Simulation summary

Q: What does r²SCAN+rVV10 give for Na2ZnSnO4 (space group P2/m)?
A: The D_calc is 5.41 g/cm^3, the ΔE vs. competing phases is 27 meV/atom and the cohesive energy per atom is 4.23 eV atom⁻¹.

Task: estimate the DFT (r2SCAN) result for a (131) slab of Ta3Ga2Si4 (space group Fddd).
Answer: E_vac − E_F 4.56 eV

Task: estimate the DFT (PBEsol) result for Li3CrH6 (space group C2/m).
Answer: lattice parameter a 8.423 angstrom, length of lattice vector b 4.847 angstrom, cell parameter along the c axis 4.762 angstrom, D_calc 1.628 g/cm^3, nearest-neighbor distance averaged over all atoms 1.755 angstrom and lattice angle β of the conventional cell 124.2 °

Q: What does DFT (PBEsol) give for Ti2NbCo8Al (space group Fmmm)?
A: The formation energy is -0.33 eV atom⁻¹.

Task: estimate the hybrid DFT (HSE06) result for Pb2GaNbO6 (space group I4/m).
Answer: D_calc 8.980 g/cm^3, nearest-neighbor distance averaged over all atoms 2.121 angstrom, lattice parameter a 5.594 angstrom, cell parameter along the c axis 7.955 angstrom and mean bond length between the Pb site and its 12 nearest neighbours 2.804 angstrom

Task: estimate the DFT (PBEsol) result for Sc3CoC4 (space group Immm).
Answer: K_0 196 GPa

Task: estimate the r²SCAN with HSE06 band edges result for Ca2Sn (space group Pnma).
Answer: p-type Fermi-level pinning energy relative to the valence band maximum -0.89 eV and n-type doping limit (E_CBM − E_F) -0.68 eV

Q: What does DFT (r2SCAN) give for Co5RhPt2 (space group I4mm)?
A: The plasma energy is 5.23 eV, the RMS Fermi velocity is 5.05 ×10⁵ m/s, the product of electrical resistivity ρ and carrier mean free path λ is 12.3 ×10⁻¹⁶ Ω m², the smallest intraband plasma frequency is 5.05 eV, the Drude plasma energy (maximum over directions) is 5.58 eV and the resistivity scaling figure of merit ρλ for the best axis is 11.2 ×10⁻¹⁶ Ω m².

Task: estimate the DFT (r2SCAN) result for a (11-2) slab of Y2Al3Si2 (space group C2/m) (terminated by Si over Y2Al3).
Answer: E_vac − E_F 3.81 eV

Q: What does r²SCAN+DMFT at 600 K with a fixed double counting give for Nb12CrGa5C6 (space group P-62m)?
A: The magnetic-ion character at the poorer band edge in DMFT, set to 0 if gapless or if a wide band determines the gap is 0.00 %.

Q: What does DFT (r2SCAN) give for LaScAl (space group P4/nmm)?
A: The unscreened free-carrier plasma energy ħω_p is 3.12 eV, the minimum unscreened plasma energy over polarizations is 1.72 eV, the lowest volume plasmon energy E_p is 12.15 eV, the quasi-static Q_LSPR (−ε_1/ε_2) at 633 nm is 0.20, the percentage of solar radiation absorbed by an opaque slab is 41 % and the T_vis of a 10 nm film is 26 %.

Q: What does r²SCAN+rVV10 give for CoPdSb2 (space group P-3m1)?
A: The shear modulus of elasticity is 54 GPa and the elastic modulus (E) is 141 GPa.

Task: estimate the r²SCAN+rVV10 with HSE06 band edges result for a selenium vacancy (V_Se) in ordered SrSe0.75S0.25 (space group P4/mmm) (1c site (0.5, 0.5, 0), most favorable growth conditions for this defect) (remark: further charges may be stable).
Answer: defect formation enthalpy with the Fermi energy at midgap -0.59 eV

Task: estimate the HSE06 + spin-orbit coupling result for holes in ordered Cd0.875Zn0.125Te (space group F-43m).
Answer: maximum PF/τ at 300 K 5.9 ×10¹⁰ W/(m K² s), maximum PF/τ at 600 K 16 ×10¹⁰ W/(m K² s) and maximum PF/τ at 900 K 29 ×10¹⁰ W/(m K² s)

Task: estimate the MACE-MPA-0 (machine-learned potential) result for B2 lanthanum monoantimonide.
Answer: formation energy -1.03 eV atom⁻¹
As measured, LaSb (NaCl type, Fm-3m) has a formation enthalpy of -70.8 kcal/mol.

Task: estimate the r²SCAN+rVV10 result for SiTeS (space group P21/c) (at 600 K).
Answer: κ_L ∥ a (within one 100 nm grain) 0.44 W/m·K, grain-interior phonon thermal conductivity parallel to b at 100 nm grain size 0.74 W/m·K and c-axis κ_ph within one 100 nm crystallite 1.3 W/m·K